Computed values

NaGaO2 (Pna21) by DFT (r2SCAN) => molar heat capacity at constant volume at 50 K 12.4 J/(mol K), molar heat capacity at constant volume at 100 K 34.8 J/(mol K), molar heat capacity at constant volume at 200 K 63.6 J/(mol K), molar heat capacity at constant volume at 298 K 78.0 J/(mol K), molar heat capacity at constant volume at 600 K 92.8 J/(mol K), molar heat capacity at constant volume at 1000 K 97.2 J/(mol K)
orthorhombic intermetallic Pd2Pt3Al3 (Immm) by DFT (r2SCAN) => energy above the convex hull 80 meV/atom, atomisation energy per atom 5.37 eV/atom, total DOS at the Fermi energy 0.33 per eV per atom, unrenormalised electronic heat capacity coefficient 6.16 mJ/(mol K²), D_calc 12.58 g/cm3, energy of formation including the spin-orbit interaction -0.846 eV/atom
hexagonal titanium hafnium boride TiHf2B6 (P6/mmm) by PBEsol+DMFT => electronic heat capacity coefficient 2.268 mJ/(mol K²)
monoclinic intermetallic Fr2Tl2Pb (C2/c) by DFT (r2SCAN) => energy above the convex hull 30 meV/atom, total DOS at the Fermi energy 0.25 per eV per atom, unrenormalised electronic heat capacity coefficient 2.95 mJ/(mol K²), D_calc 7.41 g/cm3, energy of formation including the spin-orbit interaction -0.249 eV/atom
tetragonal intermetallic Co4Pt5Cu (P4/mmm), (001) biaxial strain, ε∥ = +3%, ε⊥ = 0 by PBEsol+DMFT => electronic heat capacity coefficient 240.4 mJ/(mol K²)
tetragonal Cu2La2O2STe (P4mm) by DFT (r2SCAN) => molar heat capacity at constant volume at 50 K 68.0 J/(mol K), molar heat capacity at constant volume at 100 K 121.6 J/(mol K), molar heat capacity at constant volume at 200 K 166.4 J/(mol K), molar heat capacity at constant volume at 298 K 182.4 J/(mol K), molar heat capacity at constant volume at 600 K 194.4 J/(mol K), molar heat capacity at constant volume at 1000 K 197.6 J/(mol K)
tetragonal lanthanum platinum gold arsenide La2Pt4AuAs3 (P-4m2) by DFT (r2SCAN) => energy above the convex hull 123 meV/atom, atomisation energy per atom 5.17 eV/atom, total DOS at the Fermi energy 0.50 per eV per atom, unrenormalised electronic heat capacity coefficient 11.7 mJ/(mol K²), D_calc 12.19 g/cm3, energy of formation including the spin-orbit interaction -0.890 eV/atom
hexagonal AgS7SiY3 (P63) by DFT (r2SCAN) => molar heat capacity at constant volume at 50 K 67 J/(mol K), molar heat capacity at constant volume at 100 K 157 J/(mol K), molar heat capacity at constant volume at 200 K 239 J/(mol K), molar heat capacity at constant volume at 298 K 268 J/(mol K), molar heat capacity at constant volume at 600 K 290 J/(mol K), molar heat capacity at constant volume at 1000 K 296 J/(mol K)
orthorhombic intermetallic Rh5Be6Zn (Immm) by DFT (r2SCAN) => energy above the convex hull 0.0 meV/atom, atomisation energy per atom 4.94 eV/atom, total DOS at the Fermi energy 0.23 per eV per atom, unrenormalised electronic heat capacity coefficient 6.5 mJ/(mol K²), D_calc 8.31 g/cm3
tetragonal intermetallic RuIr4Co3 (P4/mmm), (110) slab, film 3.7 angstroms in thickness by PBEsol+DMFT => electronic heat capacity coefficient 106.24 mJ/(mol K²)
MnAl2Te4 (I-4) by r²SCAN+rVV10 => lattice vibrational entropy at 50 K 47.6 J/(mol K), lattice vibrational entropy at 100 K 112.0 J/(mol K), lattice vibrational entropy at 200 K 205.1 J/(mol K), lattice vibrational entropy at 298 K 268.8 J/(mol K), lattice vibrational entropy at 600 K 386.4 J/(mol K), lattice vibrational entropy at 1000 K 474.6 J/(mol K)
rhombohedral lanthanum yttrium antimonide LaYSb2 (R-3m) by r²SCAN+rVV10 => energy above the convex hull 6 meV/atom, atomisation energy per atom 5.00 eV/atom, total DOS at the Fermi energy 0.10 per eV per atom, unrenormalised electronic heat capacity coefficient 0.96 mJ/(mol K²), D_calc 6.09 g/cm3, energy of formation including the spin-orbit interaction -1.461 eV/atom